Calculated properties

Calculations on Co3Cu2Al9 in #194 (spin-orbit: if heavy) with phonons alone in r2SCAN, at 300 K yield a phonon-limited resistivity at 300 K of 23.86 μΩ cm and a mean free path of electrons at 300 K in r2SCAN, with any correction for spin-orbit coupling of 16.6 nm.